LiBa3Ru2O9 in Cmcm | r²SCAN | average spin moment per Ru atom including induced moments: 2.29 μB